Mn6Pd5Ni (#71) was studied in GGA-PBEsol (remark: not the ground state), where its magnetic moment equals 2.19 μB/atom.

Within DFT-LDA, Na2Fe2OSe2 (I4/mmm) is found to have a magnetic moment of 1.07 μB/atom.

K2HfTe2Cl (#164) was studied in GGA-PBEsol, where its magnetic moment equals 0.00 μB/atom.

Within HSE06 hybrid DFT, Cd2(CO3)F2 (#60) is found to have a magnetic moment of 0.00 μB/atom.